- Ag6TeO6 (R-3): r2SCAN gap slope with pressure 16.8 meV/GPa, theoretical gap slope with log volume -1.13 eV, theoretical least direct gap slope with log volume -2.53 eV, hydrostatic bulk modulus 67.1 GPa
- Ba3GaS4Cl (Pnma, orthorhombic): r2SCAN+rVV10 gap slope with pressure -3.1 meV/GPa, theoretical gap slope with log volume 0.14 eV, theoretical least direct gap slope with log volume 0.14 eV, hydrostatic bulk modulus 45.1 GPa
- Sr4LaMn5O13 (Pm): r2SCAN+U gap slope with pressure -8.1 meV/GPa, theoretical gap slope with log volume 1.07 eV, theoretical least direct gap slope with log volume 0.89 eV, log moment slope with log volume 0.22, hydrostatic bulk modulus 132 GPa
- CuScZrS4 (Imma): r2SCAN gap slope with pressure -31.2 meV/GPa, theoretical gap slope with log volume 2.65 eV, theoretical least direct gap slope with log volume 2.65 eV, hydrostatic bulk modulus 84.9 GPa
- Li2GdIO6 (R-3, rhombohedral): r2SCAN gap slope with pressure 36.8 meV/GPa, theoretical gap slope with log volume -4.13 eV, theoretical least direct gap slope with log volume -5.43 eV, log moment slope with log volume 0.01, hydrostatic bulk modulus 112 GPa
- cubic SrTiO3: r2SCAN gap slope with pressure 12.3 meV/GPa, theoretical gap slope with log volume -2.32 eV, theoretical least direct gap slope with log volume -1.72 eV, hydrostatic bulk modulus 190 GPa; vs expt.: bulk modulus 176 GPa (tausonite, powder, isothermal, static compression)
- Mg2NiWO6 (P2_1/c, monoclinic): r2SCAN+U gap slope with pressure -12.6 meV/GPa, theoretical gap slope with log volume 2.07 eV, log moment slope with log volume 0.04, hydrostatic bulk modulus 165 GPa
- rutile-type CaBr2 (P4_2/mnm, tetragonal): r2SCAN+rVV10 gap slope with pressure -13.5 meV/GPa, theoretical gap slope with log volume 0.42 eV, theoretical least direct gap slope with log volume 0.42 eV, hydrostatic bulk modulus 30.9 GPa
- SnCl4·2H2O (Pbcn, orthorhombic): r2SCAN+rVV10 gap slope with pressure -221 meV/GPa, theoretical gap slope with log volume 2.69 eV, theoretical least direct gap slope with log volume 2.69 eV, hydrostatic bulk modulus 12.2 GPa
- Ca4MnF10 (R-3m): r2SCAN+U gap slope with pressure 8.1 meV/GPa, theoretical gap slope with log volume -0.75 eV, theoretical least direct gap slope with log volume -0.78 eV, log moment slope with log volume 0.03, hydrostatic bulk modulus 93.5 GPa
- wurtz-stannite Li2CdGeO4: r2SCAN gap slope with pressure 19.4 meV/GPa, theoretical gap slope with log volume -1.52 eV, theoretical least direct gap slope with log volume -1.88 eV, hydrostatic bulk modulus 78.3 GPa
- Y2CSe (R-3m): r2SCAN gap slope with pressure -26.3 meV/GPa, theoretical gap slope with log volume 2.71 eV, theoretical least direct gap slope with log volume 2.68 eV, hydrostatic bulk modulus 103 GPa
- NH4CoPO4·H2O (Pmn2_1, orthorhombic): r2SCAN+U+rVV10 gap slope with pressure -13.2 meV/GPa, theoretical gap slope with log volume 0.76 eV, theoretical least direct gap slope with log volume 0.72 eV, log moment slope with log volume 0.03, hydrostatic bulk modulus 57.8 GPa
- BiAsO3 (P2_1/c, monoclinic): r2SCAN+rVV10 gap slope with pressure -62.1 meV/GPa, theoretical gap slope with log volume 2.26 eV, hydrostatic bulk modulus 36.4 GPa